Calculated properties

Task: estimate the r2SCAN+U result for gillespite II (BaFeSi₄O₁₀).
Answer: O 2p PDOS per atom integrated over occupied states 5.2 and mean energy of the filled oxygen 2p states measured from the valence band edge -4.53 eV

Task: estimate the r2SCAN + spin-orbit coupling result for ordered In₀.₅Al₀.₅Sb (P-4m2) (remark: The undoped crystal's own electrons and holes change the coefficient by 10 μV/K or more up to 10¹⁸ per cm³ at 900 K, and the second set's often at heavier doping and lower temperature too. Those values hang on the gap, and on giving electrons and holes the same relaxation time. r2SCAN usually makes a gap too narrow. HSE06 gives these bands a gap of 1.02 eV).
Answer: S (undoped, 600 K) -324 μV K⁻¹ and S (undoped, 900 K) -230 μV K⁻¹

Task: estimate the r2SCAN+U result for Sr2MnTeO6 (P21/c).
Answer: formation energy relative to the convex hull 0.0 meV/atom, mass per unit volume 5.78 g/cm^3 and ΔE_f with SOC -2.412 eV atom⁻¹

Q: What does HSE06 give for NbPt2Al (P4/mmm)?
A: The elastic modulus C13 is 202.1 GPa, the elastic modulus C33 is 306.7 GPa, the elastic modulus C44 is 134.6 GPa, the Poisson's ratio (Voigt–Reuss–Hill average) is 0.330, the longitudinal sound speed in the polycrystalline material is 4.994 km s⁻¹ and the aggregate shear-wave velocity V_S is 2.518 km s⁻¹.

Q: What does Meep, on r2SCAN give for Ti₃Mn (Fm-3m) (gap: HSE06, wavelength: 365, period: 100, width: 30, height: 200)?
A: The wire-grid PER at 365 nm is 57.4 dB and the wire-grid transmittance T at λ = 365 nm is 55 %.

Task: estimate the r2SCAN+rVV10 result for a small electron polaron in Cu₂InAlTe₄ (I-4) (remark: no self-trapped carrier was found).
Answer: self-trapping energy 0.00 eV

Task: estimate the HSE06 + spin-orbit coupling result for Sc₂SnTe₄ (C2/m).
Answer: intrinsic Seebeck coefficient along the least conductive principal axis at 300 K 2 μV K⁻¹, intrinsic Seebeck coefficient along the least conductive principal axis at 600 K -47 μV K⁻¹ and intrinsic Seebeck coefficient along the least conductive principal axis at 900 K -55 μV K⁻¹

Task: estimate the r2SCAN result for Sr₂CaPd₄Ga₃ (P-4m2).
Answer: resistivity × MFP, worst axis 21.5 ×10⁻¹⁶ Ω m²

Task: estimate the r2SCAN+rVV10 result for TlSbO₃ (P6₃22).
Answer: monolayer electron affinity χ 2.50 eV, geometric thickness of one layer (without vdW radii) 5.27 Å, relaxation strain of the exfoliated layer -0.4 %, layer-to-layer distance in the crystal 7.01 Å and minimum interlayer atom–atom distance 3.54 Å

Q: What does r2SCAN give for yttrium metaborate (Pca2₁)?
A: The formation energy relative to the convex hull is 18 meV/atom, the cohesive energy (E_coh) is 6.92 eV atom⁻¹ and the mass per unit volume is 4.27 g/cm^3.

Q: What does r2SCAN give for CaZn₂ (P6₃/mmc)?
A: The resistivity × MFP, worst axis is 15.3 ×10⁻¹⁶ Ω m².

Task: estimate the r2SCAN result for LiZn₅N₄ (P-42m) (wavelength: 633, thickness: 10).
Answer: redness (a*) 10, CIELAB yellow-blue coordinate b* -22, chroma C* 24, flat-surface absorptance averaged over the solar spectrum 67 %, visible light transmittance of a film 10 nm thick 92 % and hyperbolic bandwidth 0.00 eV

Task: estimate the r2SCAN+rVV10 result for Ge₂SbSe₃ (P2₁/m).
Answer: plasma energy ħω_p 1.89 eV, √⟨v_F²⟩ 4.01 ×10⁵ m/s, product of resistivity and mean free path 59.3 ×10⁻¹⁶ Ω m², minimum plasma frequency 0.79 eV, maximum plasma energy ħω_p 2.70 eV and electrical resistivity times electron mean free path (ρ·λ) for transport along the best axis 29.5 ×10⁻¹⁶ Ω m²

Task: estimate the r2SCAN result for HfZr₂Ni₂AuZn₃ (Amm2).
Answer: plasma energy ħω_p 3.49 eV, √⟨v_F²⟩ 3.69 ×10⁵ m/s, product of resistivity and mean free path 15.8 ×10⁻¹⁶ Ω m², minimum plasma frequency 2.32 eV, maximum plasma energy ħω_p 4.99 eV and electrical resistivity times electron mean free path (ρ·λ) for transport along the best axis 8.41 ×10⁻¹⁶ Ω m²

Q: What does r2SCAN give for ThMoB₄ (010) (Cmmm) (terminated by Th over 2 B)?
A: The work function is 2.95 eV.

Q: What does r2SCAN+rVV10 give for C14H15BrINO2 (P-1)?
A: The ⟨V_Bader⟩(C) is 9.1 Å^3, the ⟨V_Bader⟩(H) is 6.1 Å^3, the ⟨V_Bader⟩(O) is 15.5 Å^3, the ⟨V_Bader⟩(N) is 13.5 Å^3, the ⟨V_Bader⟩(I) is 38.9 Å^3 and the ⟨V_Bader⟩(Br) is 37.1 Å^3.